Simulation summary

## spinel NFO
r2SCAN+U results
magnetic moment: 3.00 μB/formula unit